| crystal | symmetry | case | functional | remark | result |
|---|---|---|---|---|---|
| In5SnSb3Te | P1 | - | HSE06 + spin-orbit coupling | - | electron effective mass along the lightest direction 0.016 m_e; electron effective mass along the heaviest direction 0.020 m_e; density of states effective mass for electrons 0.014 m_e; Nc at 300 K 3.9e+16 per cm³ |
| AlInHfY | P4mm | - | r2SCAN+D3(BJ)-ATM | - | DOS within ~0.2 eV of EF 0.804 states/eV per atom |
| MnAc2NaO6 | P2_1/c | - | r2SCAN+U | - | net magnetization 0.20 μB/atom |
| VNi2AgS4 | P-42m | T/K = 300 | DFT (r2SCAN) | - | frequency at 50% cumulative lattice thermal conductivity 30 cm^-1; frequency at 90% cumulative lattice thermal conductivity 84 cm^-1 |
| melilite-type V2ZnNa2O7 | - | holes | HSE06 + spin-orbit coupling | - | 600 K Seebeck coefficient when doped to 1e+18 carriers per cubic centimeter 760 μV/K; 600 K Seebeck coefficient when doped to 1e+19 carriers per cubic centimeter 562 μV/K; 600 K Seebeck coefficient when doped to 1e+20 carriers per cubic centimeter 364 μV/K; 600 K Seebeck coefficient when doped to 1e+21 carriers per cubic centimeter 171 μV/K |
| C14H11CdClN4S | P-1 | - | r2SCAN+rVV10 | - | per-atom electron population of the occupied H(1s) states 0.7; H 1s-band center vs. VBM (occupied states) -6.19 eV; per-atom electron population of the occupied S(3p) states 4.4; S 3p-band center vs. VBM (occupied states) -2.57 eV; per-atom electron population of the occupied Cl(3p) states 5.7; Cl 3p-band center vs. VBM (occupied states) -2.15 eV |
| C2H6N2S | P-1 | - | r2SCAN+rVV10 | - | elastic constant C44 11.2 GPa; elastic constant C55 7.1 GPa; elastic constant C66 5.8 GPa; elastic constant C14 3.8 GPa; elastic constant C15 -0.8 GPa; elastic constant C16 0.7 GPa |
| MgTaIr2 | I4/mmm | - | DFT (r2SCAN) | - | basal-plane resistivity scaling figure of merit (ρ0λ) 161.5 10⁻¹⁶ Ω m²; bulk resistivity × MFP, c direction 5.795 10⁻¹⁶ Ω m² |
| GeSeTe | - | nanosheet, under an in-plane biaxial strain of +0.5% | DFT (r2SCAN) | doubtful | work function Φ 5.42 eV |
| IrPdSr3O6 | C2/c | - | DFT (r2SCAN) | - | energy separation to the next valence band of the same spin 0.15 eV |
| Cs5H3F2 | C2/m | (001) biaxial strain, ε = -1.2% | DFT (PBEsol) | without LO-TO splitting | top zone-centre optical mode 678 cm^-1 |
| VTi3Te6 | R-3 | - | HISS | doubtful | computed E_gap 0.73 eV |